DFT results

| Formula | Space group | Case | Functional | Remark | Result |
|---|---|---|---|---|---|
| Ba(O<sub>2</sub>)<sub>3</sub> | No. 15 | - | r²SCAN | - | E(lowest non-altermagnetic order) − E(lowest altermagnetic order) -2.1 meV per magnetic atom |
| Fm-3m Au(110) on R-3m KNdS<sub>2</sub>(10-14) | - | - | r2SCAN+rVV10 | this method failed a lab check: work of separation | work of separation 1.28 J m⁻² |
| Nb<sub>5</sub>Rh<sub>4</sub>Ir | No. 123 | - | r²SCAN | - | N(E<sub>F</sub>) 0.80 per eV per atom |
| Ca<sub>2</sub>MnO<sub>3</sub>(PO<sub>4</sub>) | No. 8 | - | r2SCAN+U | - | ratio of bulk modulus to shear modulus 2.49; longitudinal speed of sound 6.09 km s⁻¹; transverse acoustic velocity 3.11 km s⁻¹; average speed of sound 3.49 km s⁻¹; T<sub>Debye</sub> 435 K; κ<sub>ph</sub>,min 1.2 W m-1 K-1 |
| MoRh<sub>2</sub>Cu | No. 59 | - | r²SCAN | - | C11 439 GPa; C12 143 GPa; C13 203 GPa; C22 441 GPa; C23 183 GPa; C33 405 GPa |
| InBr<sub>2</sub>I | No. 2 | at 2 GPa | rVV10 | doubtful: it relaxed to a cell whose proportions differ from the given one's by over 8% | calculated direct gap E<sub>g</sub>,dir 1.573 eV |
| In<sub>2</sub>GaN<sub>3</sub> | No. 164 | at 15 GPa | GGA-PBEsol | without LO-TO splitting | highest phonon wavenumber at q = 0 (without LO–TO splitting) 618 cm-1 |
| Rb<sub>2</sub>HfF<sub>6</sub> | No. 164 | - | GGA-PBEsol | without LO-TO splitting | highest phonon wavenumber at q = 0 (without LO–TO splitting) 579 cm-1 |
| Cd(0001)/LiTaO<sub>3</sub>(10−10) (lithium niobate type) stack | - | - | r2SCAN+rVV10 | - | interfacial separation 2.56 Å |
| Rb2YBiTe4 | P2/m | - | r2SCAN+rVV10 | - | density-of-states mass of conduction electrons 0.53 m0; effective conduction band density of states (300 K) 9.8e+18 cm^-3; spacing of the two lowest CBs 0.41 eV; m<sub>h</sub>* 1.0 m0; m<sub>dh</sub>* 2.2 m0; effective density of states in the valence band at room temperature 8.1e+19 cm^-3 |
| KYbSe<sub>2</sub> | No. 166 | (10-14) slab | r2SCAN+rVV10 | - | γ<sub>surf</sub> 0.48 J m⁻² |
| ordered Zr<sub>0.5</sub>Ti<sub>0.5</sub>Se<sub>2</sub> | No. 12 | - | LDA | - | D(E) averaged from about 0.4 eV below to about 0.4 eV above E<sub>F</sub> 0.285 states/eV per atom |
| Sr<sub>2</sub>MnTaO<sub>6</sub> | No. 14 | - | r2SCAN+U shifted to the HSE06 gap | - | refractive index in the long-wavelength limit 2.07; ε<sub>inf</sub> 4.28; 589 nm refractive index 2.13; long-wavelength birefringence 0.125; birefringence value (Δn) at λ = 589 nm 0.159; direct absorption edge (α = 1 μm⁻¹) 2.91 eV |
| AsO<sub>2</sub> | No. 62 | - | r2SCAN+rVV10 | - | effective electron mass in the b direction 0.61 m0; effective electron mass in the c direction 1.1 m0; a-axis electron effective mass 2.3 m0 |
| Ca<sub>2</sub>CoPtO<sub>6</sub> | No. 2 | - | r2SCAN+U | - | Ca-3d N(E<sub>F</sub>) per eV per Ca atom 0.069; Co-3d N(E<sub>F</sub>) per eV per Co atom 0.14; Pt-5d N(E<sub>F</sub>) per eV per Pt atom 1.67; O-2p N(E<sub>F</sub>) per eV per O atom 0.51 |
| LiTa<sub>2</sub>NbO<sub>8</sub> | No. 5 | - | r²SCAN | - | direction-averaged hole mass m<sub>h</sub> (harmonic mean) 1.872 m0; ω<sub>max</sub>(Γ) of the simulation cell 909.1 cm-1; energy relative to the composition-weighted average of LiTa<sub>3</sub>O<sub>8</sub> and LiNb<sub>3</sub>O<sub>8</sub> in their C2/c forms -2.464 meV atom⁻¹ |